Simulation summary

* In2Te3 [Cmc21]: r2SCAN+D3(BJ) volume of the conventional unit cell (20 atoms) 681.3 Å³
* chalcostibite CuSbS2: DFT-PBE volume of the conventional unit cell (Z = 4) 341.6 Å³, volume per atom 21.35 Å³
* TiPt4 [I4/m]: DFT-r2SCAN volume of the conventional unit cell (Z = 2) 152.2 Å³
* Cd2Nb2O7 [C2/m]: DFT-r2SCAN volume of the conventional unit cell 340.6 Å³, number of formula units Z 2, volume per atom 15.48 Å³
* RbMgRhCl6 [P312]: PET-OMAD-S (machine-learned potential) volume of the conventional unit cell 247.2 Å³, number of formula units Z 1
* NbSe2 [P63/mmc]: r2SCAN+rVV10 volume of the conventional unit cell 131.7 Å³, number of atoms in the cell 6
* Cd3Al2GaAs3Se3 [Cm]: DFT-HSE06 volume of the conventional unit cell 612.4 Å³, number of formula units Z 2, volume per atom 25.52 Å³
* AgPbF8 [P-1]: DFT-HSE06 volume of the conventional unit cell (Z = 1) 166.0 Å³
* IrRhAl2 [P4/mmm]: PET-MAD-S 1.6 (machine-learned potential) volume of the conventional unit cell (Z = 1) 53.44 Å³
* BaGaAlTe4 [P4/nbm]: DFT-PBEsol volume of the conventional unit cell (14 atoms) 471.6 Å³, volume per atom 33.68 Å³
* Rb5AuP2 [R-3m]: r2SCAN+rVV10 volume of the conventional unit cell (hexagonal axes, Z = 3) 787.9 Å³
* CuAl2 [P-3m1]: rSCAN volume of the conventional unit cell (Z = 1) 43.00 Å³, volume per atom 14.33 Å³
* HfWTi2Si4 [Pm]: SevenNet-l3i5 (machine-learned potential) volume of the conventional unit cell (Z = 1) 122.4 Å³, volume per atom 15.30 Å³
* YAlSe3 [Pm]: r2SCAN+rVV10 volume of the conventional unit cell (Z = 2) 277.4 Å³
* YFe6GaGe5 [P6mm]: DFT-PBE volume of the conventional unit cell 182.9 Å³, number of atoms in the cell 13
* Cd2SeTe [P4/mmm]: DFT (LDA) volume of the conventional unit cell 94.90 Å³, number of formula units Z 1
* PbSi5 [C2/m]: DFT-PBEsol volume of the conventional unit cell 544.9 Å³, number of atoms in the cell 24
* Rb2LiYH6 [Fm-3m]: DFT-r2SCAN volume of the conventional unit cell 667.6 Å³, number of formula units Z 4
* BeCdO2 [I-42d]: DFT-PBEsol volume of the conventional unit cell (Z = 4) 166.4 Å³
* CaYMn2O6 [Pmn21]: PBE+U volume of the conventional unit cell (Z = 2) 224.0 Å³
* CaTi2O5 [Pbam]: DFT-HSE06 volume of the conventional unit cell (32 atoms) 376.6 Å³, volume per atom 11.77 Å³
* In5AlPSb5 [Cm]: DFT-PBE volume of the conventional unit cell 812.1 Å³, number of atoms in the cell 24, volume per atom 33.84 Å³
* ZrTi3S4Se4 [Cm]: rVV10 volume of the conventional unit cell 534.0 Å³, number of atoms in the cell 24
* InAlN2 [R3m]: DFT-PBEsol volume of the conventional unit cell (hexagonal axes, 12 atoms) 154.2 Å³
* RePd12 [Im-3]: GFN1-xTB (tight binding) volume of the conventional unit cell (26 atoms) 425.4 Å³
* Ti2PtS6 [P-3m1]: HSE06+D3(BJ) volume of the conventional unit cell (Z = 1) 161.9 Å³, volume per atom 17.99 Å³
* MoW3O12 [P1]: BEEF-vdW volume of the conventional unit cell 225.6 Å³, number of formula units Z 1
* CsAmI6 [R-3m]: r2SCAN+rVV10 volume of the conventional unit cell (hexagonal axes) 1091 Å³, number of atoms in the cell 24, volume per atom 45.45 Å³
* TaNb3P4 [Imm2]: MACE-MPA-0 (machine-learned potential) volume of the conventional unit cell 247.9 Å³, number of formula units Z 2
* Hf3Fe4Al [R-3m]: vdW-DF2 volume of the conventional unit cell (hexagonal axes) 366.9 Å³, number of formula units Z 3
* IrCoAl2 [P4/mmm]: MACE-MPA-0 (machine-learned potential) volume of the conventional unit cell (4 atoms) 50.76 Å³, volume per atom 12.69 Å³
* Nb4Sn3 [I4/mmm]: DFT-PBEsol volume of the conventional unit cell 267.9 Å³, number of atoms in the cell 14, volume per atom 19.13 Å³